First-principles data

PBE+U gives SrCaCr₄O₈ (Immm, No. 71) a volume of the unit cell of 379.1 Å³ and a number of formula units Z of 2.

r²SCAN gives HoAgSe2 (P2/m) a volume of the unit cell of 208.2 Å³, a number of formula units Z of 2 and a volume per atom of 26.03 Å³.

AM05 gives Pb2ZrTiO6 (Amm2) (remark: doubtful) a volume of the unit cell (20 atoms) of 271.1 Å³.

LDA gives ZrSnO₄ (P2₁/c, No. 14) a volume of the unit cell (12 atoms) of 132.8 Å³ and a volume per atom of 11.07 Å³.

r²SCAN gives chalcopyrite CuAlS2 (I-42d) a volume of the unit cell (Z = 4) of 293.8 Å³ and a volume per atom of 18.36 Å³.

r²SCAN gives Cd₃Zn₂STe₄ (R3m, No. 160) a volume of the unit cell (hexagonal axes) of 913.4 Å³, a number of formula units Z of 3 and a volume per atom of 30.45 Å³.

MACE-MPA-0 (machine-learned potential) gives L12 titanium trialuminide (Pm3̄m, No. 221) a volume of the unit cell of 62.10 Å³ and a number of formula units Z of 1.

r²SCAN gives TlAsTeO6 (P312) a volume of the unit cell (9 atoms) of 139.5 Å³.

r²SCAN gives IrNi₅ (Amm2, No. 38) a volume of the unit cell of 136.1 Å³ and a number of atoms in the cell of 12.

r²SCAN+rVV10 gives BaPd₂Bi₂ (I4/mmm, No. 139) a volume of the unit cell of 267.5 Å³ and a number of atoms in the cell of 10.

r²SCAN predicts that ZnAl₂GeO₆ (P6̄m2, No. 187) has a volume of the unit cell (10 atoms) of 103.9 Å³.

SevenNet-0 (machine-learned potential) predicts that Mg6ZnO7 (I4/mmm) has a volume of the unit cell of 272.2 Å³ and a number of atoms in the cell of 28.

r²SCAN predicts that Rb2GeClBr3 (Immm) has a volume of the unit cell (14 atoms) of 490.1 Å³.

PBEsol predicts that Ta₃Nb₂Pt (Cmmm, No. 65) has a volume of the unit cell of 204.1 Å³, a number of formula units Z of 2 and a volume per atom of 17.01 Å³.

r²SCAN+rVV10 gives SrTbCuTe₃ (Cmcm, No. 63) a volume of the unit cell of 706.3 Å³ and a number of atoms in the cell of 24.

r²SCAN predicts that NiTi₂V₂N₃ (P3̄m1, No. 164) has a volume of the unit cell (Z = 1) of 80.56 Å³.

vdW-DF2 gives Au₄PbSiP₄ (Amm2, No. 38) a volume of the unit cell of 466.2 Å³ and a number of formula units Z of 2.

r²SCAN+D3(BJ)-ATM+SOC predicts that SrCaAu₂Ga₂ (P3̄m1, No. 164) has a volume of the unit cell (6 atoms) of 135.9 Å³.

r²SCAN+D3(BJ) predicts that Mg4SnGeO8 (F-43m) has a volume of the unit cell (56 atoms) of 589.6 Å³.

OFR2 predicts that Sr₂NbO₄ (I4/mmm, No. 139) has a volume of the unit cell of 201.8 Å³ and a number of atoms in the cell of 14.

PBE gives defect pyrochlore silver metaantimonate a volume of the unit cell of 1135 Å³ and a number of atoms in the cell of 80.

PBEsol predicts that AgCuMgSiS₄ (I4̄, No. 82) has a volume of the unit cell of 313.5 Å³, a number of formula units Z of 2 and a volume per atom of 19.59 Å³.

HSE06 predicts that NaAgMgSiTe4 (I-4) has a volume of the unit cell of 528.2 Å³ and a number of formula units Z of 2.

SevenNet-l3i5 (machine-learned potential) gives YLaO3 (P3m1) a volume of the unit cell (Z = 1) of 76.53 Å³.

r²SCAN+rVV10 gives ReTeCl (P1̄, No. 2) a volume of the unit cell (Z = 6) of 462.6 Å³.

PET-OMat-S (machine-learned potential) gives Fe₅B₂Si (I4/mcm, No. 140) a volume of the unit cell (32 atoms) of 310.1 Å³.

SevenNet-0 (machine-learned potential) gives W₄Ru₃Co (I4/mmm, No. 139) a volume of the unit cell of 235.1 Å³ and a number of formula units Z of 2.

HISS predicts that Sn2TeSe (P4/mmm) has a volume of the unit cell of 118.2 Å³, a number of atoms in the cell of 4 and a volume per atom of 29.56 Å³.

rev-vdW-DF2 gives Bi₃InSe₆ (R3m, No. 160) a volume of the unit cell (hexagonal axes) of 844.2 Å³ and a number of atoms in the cell of 30.

r²SCAN gives ordered InP₀.₂₅As₀.₇₅ (Cm, No. 8) a volume of the unit cell (16 atoms) of 442.4 Å³.

HSE06 predicts that YVN2 (P63/mmc) has a volume of the unit cell (Z = 2) of 87.13 Å³.

PET-OMat-S (machine-learned potential) predicts that CsMgSbBr₆ (P312, No. 149) has a volume of the unit cell (9 atoms) of 370.4 Å³.